Computed values

We ran r2SCAN+SOC on electrons in orthorhombic Ba₂Nb₂O₇ [Cmc2₁] and found that its absolute Seebeck coefficient S(T = 300 K) at doping level N = 1e+18 cm⁻³ is -565 μV/K, its absolute Seebeck coefficient S(T = 300 K) at doping level N = 1e+19 cm⁻³ is -368 μV/K, its absolute Seebeck coefficient S(T = 300 K) at doping level N = 1e+20 cm⁻³ is -182 μV/K and its absolute Seebeck coefficient S(T = 300 K) at doping level N = 1e+21 cm⁻³ is -73 μV/K.